r²SCAN gives Ru2Rh3Pt4 (space group C2/m) an occupation n_4d per Ru atom of 7.1, an occupied Ru 4d band center relative to the Fermi level of -3.33 eV, an occupation n_4d per Rh atom of 8.2, an occupied Rh 4d band center relative to the Fermi level of -3.06 eV, an occupation n_5d per Pt atom of 8.8 and an occupied Pt 5d band center relative to the Fermi level of -3.96 eV.

r²SCAN gives GaInAu2Y (space group P4/nmm) a reflectance trough wavelength of 480 nm and a minimum reflectance of the dip of 46 %.

r2SCAN+U gives Na2AgPuI6 (space group R3) a formation energy of -1.2 eV atom⁻¹.

r²SCAN gives Hf2TiRu3Fe3Sn3 (space group Imm2) a lowest Γ-point phonon frequency excluding acoustic modes (imaginary reported as negative) of 117.7 cm⁻¹.

r²SCAN gives Sc8CP3Te4 (space group R-3m) a CIELAB lightness L* of 65, a colour parameter a* of 1, a color parameter b* of -3 and a CIELAB chroma of 3.

r²SCAN predicts that V4Sc2Si3C3 (space group C2/c) has an atomic volume of 12 Å^3/atom.

As measured, EuSe (Fm-3m) has a formation enthalpy of -450.4 kJ/mol (298 K). BLYP gives rock-salt EuSe a formation energy of -2.1 eV atom⁻¹.

r²SCAN predicts that NbTiP (space group Pnma) has a Ti 3d projected DOS at the Fermi level (states/eV per Ti atom) of 0.44, a Nb 4d projected DOS at the Fermi level (states/eV per Nb atom) of 0.47 and a P 3p projected DOS at the Fermi level (states/eV per P atom) of 0.063.

r²SCAN gives W4Nb2Ta3 (space group C2/m) a bandgap calculated with spin–orbit coupling (SOC) of 0.00 eV.

PET-OMAD-S+D3(BJ) (machine-learned potential) gives MgGa2Se4 (space group P-42m) a lowest Γ-point phonon frequency excluding acoustic modes (imaginary reported as negative) of 74.79 cm⁻¹.

r2SCAN+rVV10 predicts that the FeTb7I12(11-20) surface (space group R-3) (I termination above I) (remark: 4f levels left out) has a direction-averaged surface stress (tensile positive) of 0.0 N/m.

r²SCAN predicts that C8H26Br6O4S4Te (space group P-1) has an electronic band gap at the r2SCAN level without SOC of 2.90 eV.

r²SCAN gives Ag5Pd3 (space group Cmmm) a modulus of rigidity of 38 GPa and a Young's modulus E of 103 GPa.

r2SCAN with HSE06 band edges gives Br replacing S in TaKS5 (space group P21/c) (4e (0.45, 0.08, 0.05), under optimal growth conditions for forming this defect) an E_form (E_F at midgap) of 1.30 eV.

r2SCAN+rVV10 gives C4H9Cl3Sn (space group P21/m) an occupation n_3p per Cl atom of 5.4 and a chlorine 3p band centre (filled states only, valence band top at zero) of -1.69 eV.

r²SCAN gives Hf2P (space group Pnnm) (remark: metallic, and in good metals electrons carry most of the heat) a bulk-to-shear modulus ratio of 1.84, a longitudinal sound velocity of 4.77 km/s, a S-wave velocity V_S of 2.68 km/s, a mean acoustic wave velocity of 2.98 km/s, a Θ_D of 336 K and a κ_min of 0.81 W/(m·K).

r²SCAN predicts that NbMg2Li3O6 (space group Fddd) has an energy separation between the two highest valence bands of 0.00 eV.

r2SCAN+rVV10 gives PdAg2Cl5 (space group Cmcm) an average Bader volume per Ag atom of 19.9 Å³, an average Bader volume per Pd atom of 14.0 Å³ and an average Bader volume per Cl atom of 26.6 Å³.

HSE06 with spin–orbit coupling gives SnTe (space group Pnma) an undoped conductivity σ divided by scattering time τ at 600 K of 0.20 ×10¹⁸ per Ω m s and an undoped conductivity σ divided by scattering time τ at 900 K of 1.1 ×10¹⁸ per Ω m s.

r²SCAN predicts that OsTiCaO6 (space group C2) has a net magnetic moment μ of 0.0 μB/atom.

r2SCAN+rVV10 with HSE06 band edges predicts that Fddd TiGe2(111) on Fm-3m HfO2(110) (remark: this method failed a lab check: a barrier's change between two metals on one substrate) has an n-type SBH of 1.77 eV and a p-type SBH of 3.66 eV.

r2SCAN+U gives Cr3Mn13O32 (space group C2/m) an energy above the convex hull of 106 meV atom⁻¹ and a calculated density of 4.33 g/cc.

r2SCAN+D3(BJ) gives W2S3Te (space group Pm) a lowest Γ-point phonon frequency excluding acoustic modes (imaginary reported as negative) of 111.7 cm⁻¹.

SevenNet-l3i5 (machine-learned potential) predicts that Al4RuTi (space group Amm2) has a lowest Γ-point phonon frequency excluding acoustic modes (imaginary reported as negative) of 120.2 cm⁻¹.

r²SCAN predicts that Al4Zn3PdLa2 (space group P-4m2) has a V_zz at the La nucleus of 4.61 ×10²¹ V/m², a (V_xx − V_yy)/V_zz at the La site of 0.69, a La quadrupolar coupling magnitude of 23.0 MHz, a position of the highest-frequency peak in the lanthanum NQR spectrum of 4.67 MHz, a V_zz at the Pd nucleus of -3.24 ×10²¹ V/m² and a (V_xx − V_yy)/V_zz at the Pd site of 0.00.

r2SCAN+U predicts that MoLiO2 (space group R-3m) (temperature: 300, grain: 20) has a r2SCAN+U BTE 4ph share of heat-carrying phonon scattering at T = 300 K of 9.0 % and a r2SCAN+U BTE phonon MFP at 50% thermal conductivity accumulation at 300 K of 7.3 nm.

r²SCAN predicts that GaMg2Sr2 (space group C2/c) has a width of the hyperbolic frequency range of 0.00 eV and a mean interband ε″ (800–2500 nm) of 37.

r²SCAN gives AgIr3Y4 (space group R-3m) a mean interband ε″ (800–2500 nm) of 42.

r2SCAN with spin–orbit coupling predicts that C18H12Br2F4N2 (space group P-1) has a SOC-induced valence-band spin splitting of 0.00 meV, a spin-splitting parameter α of the valence band of 0.00 eV Å, a spin splitting of the conduction band of 0.00 meV and a conduction-band spin-splitting constant α of 0.00 eV Å.

r²SCAN predicts that SnCrCdS4 (space group Imma) has a m(Cr) of 2.63 μB and a m(Sn) of -0.10 μB.

HSE predicts that Rb2Cu2SnTe4 (space group C2/c) has a calculated band gap of 1.3 eV.

r²SCAN predicts that Sr3RhIn3Sn2 (space group P-62m) has a V_zz at the Sr nucleus of -1.93 ×10²¹ V/m², a (V_xx − V_yy)/V_zz at the Sr site of 0.65, a Sr quadrupolar coupling magnitude of 14.2 MHz, a position of the highest-frequency peak in the strontium NQR spectrum of 2.29 MHz, a V_zz at the Rh nucleus of -3.75 ×10²¹ V/m² and a (V_xx − V_yy)/V_zz at the Rh site of 0.00.